sodium chromium tungsten oxide (NaCrW2O8) [P2/c] was studied in r²SCAN+U with the gap of HSE06, with independent particles, where its film's extinction coefficient k at 248 nm equals 0.40 and its film's refractive index n at 248 nm equals 2.86.